{"compound": "ZrPdSi", "space_group": "#62", "method": "r2SCAN", "minimum Pd–Si interatomic distance [Å]": 2.48, "minimum Zr–Si interatomic distance [Å]": 2.76}
{"compound": "Cs₅IO₆", "space_group": "#12", "method": "r2SCAN", "energy above hull (E_hull) [meV atom⁻¹]": 0.0, "cohesive energy [eV atom⁻¹]": 3.08, "density [g cm⁻³]": 5.36, "energy of formation including the spin-orbit interaction [eV atom⁻¹]": -1.269}
{"compound": "orthorhombic perovskite TbRhO₃", "method": "r2SCAN", "occupation n_5d per Tb atom": 1.2, "barycentre of the filled part of the Tb 5d band referenced to the valence band edge Ev [eV]": -4.55, "occupation n_4d per Rh atom": 7.3, "barycentre of the filled part of the Rh 4d band referenced to the valence band edge Ev [eV]": -2.72, "occupation n_2p per O atom": 4.9, "barycentre of the filled part of the O 2p band referenced to the valence band edge Ev [eV]": -4.10}
{"compound": "Pa₈TiS₁₇", "space_group": "#12", "method": "r2SCAN", "saturation magnetic polarisation Js [T]": 0.20, "spin polarisation at the Fermi level [%]": 100}
{"compound": "ordered W₀.₅Mo₀.₅Se₁.₅S₀.₅", "space_group": "#187", "method": "HSE06 + SOC", "thermopower S (undoped, T = 600 K) [μV/K]": -192, "thermopower S (undoped, T = 900 K) [μV/K]": -157}
{"compound": "Ta4SnGeC2", "space_group": "P-6m2", "method": "r2SCAN", "compression modulus [GPa]": 200}
{"compound": "CaSiTeO₆", "space_group": "#149", "system": "(112̄2) surface, outermost layer O, subsurface O", "method": "r2SCAN", "shift of the outer O atoms toward the vacuum, relative to the slab midplane [Å]": -0.16}
{"compound": "PdAg4Au7", "space_group": "P-1", "method": "r2SCAN", "compression modulus [GPa]": 139}
{"compound": "Ba₇Pt(BO₃)₆", "space_group": "#148", "method": "r2SCAN", "rms displacement of Ba along c at 298 K [Å]": 0.096, "u_rms of Ba perpendicular to c at 298 K [Å]": 0.099, "rms displacement of Pt along c at 298 K [Å]": 0.061, "u_rms of Pt perpendicular to c at 298 K [Å]": 0.071, "rms displacement of B along c at 298 K [Å]": 0.084, "u_rms of B perpendicular to c at 298 K [Å]": 0.089}
{"compound": "Cd₃Te₂Se", "space_group": "#9", "method": "GW (G0W0@r2SCAN)", "theoretical direct band gap [eV]": 1.66, "QP weight at the VBM": 0.77, "quasiparticle weight at the conduction band minimum": 0.80, "theoretical fundamental gap including spin–orbit effects [eV]": 1.45, "theoretical min. direct gap (incl. SOC) [eV]": 1.45}
{"compound": "thallium(I) orthovanadate", "space_group": "#44", "method": "HSEsol", "theoretical energy band gap [eV]": 3.29}
{"compound": "CsRbBr2", "space_group": "P4/mmm", "method": "r2SCAN+rVV10", "minimum Rb–Br interatomic distance [Å]": 3.56, "minimum Cs–Br interatomic distance [Å]": 3.67}
{"compound": "Ni2AuAgIn4", "space_group": "P2/m", "method": "PET-OMat-S (machine-learned potential)", "lowest zone-center optical phonon frequency (negative if imaginary) [cm-1]": 45.15}
{"compound": "YMgLaAg", "space_group": "#216", "method": "PBEsol", "mean atomic volume [Å³ per atom]": 26.5}
{"compound": "Ti₃Pd₄Si₄", "space_group": "#71", "method": "r2SCAN", "average Ti Bader charge [e]": 1.43, "average Pd Bader charge [e]": -1.02, "average Si Bader charge [e]": -0.05}
{"compound": "caesium pentafluorotellurate(IV)", "space_group": "#62", "system": "(102) surface", "method": "r2SCAN+rVV10", "specific surface energy [J m⁻²]": 0.21}
{"compound": "Rb₃BiSb₂O₆", "space_group": "#164", "method": "r2SCAN", "⟨V_Bader⟩(Rb) [Å^3]": 25.5, "⟨V_Bader⟩(Bi) [Å^3]": 17.3, "⟨V_Bader⟩(Sb) [Å^3]": 27.8, "⟨V_Bader⟩(O) [Å^3]": 16.8}
{"compound": "Sc₃Ni₈Rh", "space_group": "#160", "method": "r2SCAN", "occupation n_3d per Sc atom": 1.9, "occupied Sc 3d band center relative to the Fermi level [eV]": -2.39, "occupation n_3d per Ni atom": 8.8, "occupied Ni 3d band center relative to the Fermi level [eV]": -2.05, "occupation n_4d per Rh atom": 8.5, "occupied Rh 4d band center relative to the Fermi level [eV]": -2.21}
{"compound": "MgZr3N", "space_group": "Pmmm", "system": "-3.6% biaxial strain in the (100) plane, other dimensions held", "method": "HISS", "electronic density of states near the Fermi level (within about 0.2 eV) [states/eV per atom]": 0.334, "ΔE vs. the undeformed cell [meV atom⁻¹]": 48.03, "avg. in-plane stress (+ = tension) [GPa]": -12.32}
{"compound": "BaMgGa₂Al", "space_group": "#119", "method": "r2SCAN", "ρλ along the worst axis [×10⁻¹⁶ Ω m²]": 33.2}
{"compound": "CrPd₅", "space_group": "#189", "method": "r2SCAN", "d ln μ/d ln V of the magnetic moment μ": 0.70, "bulk modulus [GPa]": 169}
{"compound": "C₂₂H₄₀N₁₄S₄", "space_group": "#2", "method": "r2SCAN + SOC", "r2SCAN band gap with spin-orbit coupling [eV]": 2.91}
{"compound": "ordered Cd₀.₂Zn₀.₈Se₀.₈S₀.₂", "space_group": "#44", "method": "r2SCAN", "Cd-site Vzz [×10²¹ V/m²]": -2.01, "asymmetry parameter η of the Cd EFG tensor": 0.51, "S-site Vzz [×10²¹ V/m²]": 1.43, "asymmetry parameter η of the S EFG tensor": 0.73, "S quadrupolar coupling constant CQ (absolute value) [MHz]": 2.40, "highest S NQR frequency [MHz]": 1.30}
{"compound": "PbTiO₄", "space_group": "#109", "method": "r2SCAN+DMFT at 600 K", "fractional character of one magnetic ion type at the poorer band-gap edge from DMFT [%]": 0.00}